Calculated properties

Formula	Symmetry	Functional	Remark	Result
Sr2IrB	P-3m1	r2SCAN	-	cell volume V 93.56 Å³; number of atoms in the cell 4
NiO(OH)	C2/c	r²SCAN+U	-	cell volume V (Z = 8) 270.4 Å³; volume per atom 8.450 Å³
K4MoO4	P-1	r2SCAN	-	unit cell volume 347.2 Å³; number of formula units Z 2; volume per atom 19.29 Å³
Zr3Se2S	R32, no. 155	PET-OMAD-S (machine-learned potential)	-	conventional cell volume (hexagonal axes, 18 atoms) 336.9 Å³
Co3Cu	P4/mmm	PBEsol	-	cell volume V 42.54 Å³; number of formula units Z 1
lutetium iridium sulfide LuIrS	F-43m, no. 216	vdW-DF3-opt2	-	unit cell volume (Z = 4) 232.3 Å³
scandium gallium sulfide ScGaS3	Pnma, no. 62	r2SCAN	-	volume of the conventional unit cell (20 atoms) 461.4 Å³
magnesium manganese oxide Mg3MnO4	Pm-3m, no. 221	r²SCAN+rVV10	-	cell volume (Z = 1) 77.33 Å³
Fr2AmO2F4	C2/m, no. 12	r2SCAN	-	conventional cell volume (18 atoms) 383.4 Å³; volume per atom 21.30 Å³
strontium calcium silicide SrCaSi2	Amm2, no. 38	r2SCAN	-	unit cell volume 206.2 Å³; number of formula units Z 2; volume per atom 25.77 Å³
Cu2Al4AsPSe4	C222, no. 21	PET-OMat-S (machine-learned potential)	-	unit cell volume 531.3 Å³; number of formula units Z 2; volume per atom 22.14 Å³
BiAsF10	P4/m, no. 83	PBE+D3(BJ)	doubtful	conventional cell volume (12 atoms) 186.5 Å³
lithium barium iron nitride LiBa2Fe2N3	C2/c, no. 15	PBEsol	-	unit-cell volume 516.3 Å³; number of formula units Z 4
intermetallic IrAgNiAl9	P4mm, no. 99	MACE-MPA-0 (machine-learned potential)	-	unit cell volume (12 atoms) 178.1 Å³; volume per atom 14.84 Å³
strontium gold antimonide Sr2AuSb	Amm2, no. 38	r2SCAN	-	conventional cell volume 257.7 Å³; number of formula units Z 2
MoSSe	P63mc, no. 186	rev-vdW-DF2	-	conventional cell volume (Z = 2) 116.7 Å³; volume per atom 19.45 Å³
Sn2Si4C3Ge3	Pmm2, no. 25	MACE-MPA-0 (machine-learned potential)	-	volume of the conventional unit cell (Z = 1) 211.7 Å³; volume per atom 17.64 Å³
FeCu12In3	P4/mmm	PBEsol	-	unit-cell volume (16 atoms) 209.1 Å³; volume per atom 13.07 Å³
Li2Ba7Pb2P12O40	P-1, no. 2	r²SCAN+rVV10	-	volume of the conventional unit cell (63 atoms) 889.2 Å³; volume per atom 14.11 Å³
Heusler-type Mn3Si	-	revPBE+D3	-	cell volume V (16 atoms) 171.0 Å³; volume per atom 10.69 Å³
TiHfTaNbO8	P-1, no. 2	PBEsol+U	doubtful	conventional cell volume 141.3 Å³; number of formula units Z 1; volume per atom 11.78 Å³
calcium gallium telluride CaGa2Te4	I422, no. 97	r2SCAN	-	volume of the conventional unit cell (14 atoms) 443.8 Å³
Pb2SeI2	R-3m, no. 166	r²SCAN+rVV10	-	unit cell volume (hexagonal axes) 547.2 Å³; number of formula units Z 3
titanium nickel germanide TiNi3Ge2	P63/mmc, no. 194	SevenNet-0 (machine-learned potential)	-	unit-cell volume (Z = 2) 155.0 Å³
magnesium cadmium zinc sulfide Mg2CdZnS4	C2/m, no. 12	PBEsol	-	unit cell volume 282.0 Å³; number of atoms in the cell 16
cesium ruthenium arsenide CsRu2As2	I4/mmm, no. 139	PBEsol	-	volume of the conventional unit cell (Z = 2) 233.4 Å³
intermetallic WNi3AlGa	P4mm, no. 99	MS-PBEl	-	unit cell volume (6 atoms) 73.31 Å³
FeB-type TiSi	Pnma, no. 62	PBE	-	volume of the conventional unit cell 119.4 Å³; number of atoms in the cell 8
zinc titanium oxide ZnTi2O4	Cmcm, no. 63	PBEsol	-	conventional cell volume 272.5 Å³; number of atoms in the cell 28
NaBaCdSb	F-43m	r2SCAN	-	conventional cell volume (Z = 4) 526.2 Å³
WC-type WN	-	PET-MAD-S 1.6 (machine-learned potential)	-	unit cell volume (Z = 1) 20.27 Å³; volume per atom 10.13 Å³
Ta2Mo2Se7Te	P3m1, no. 156	PBE+D3(BJ)	-	unit cell volume 253.0 Å³; number of formula units Z 1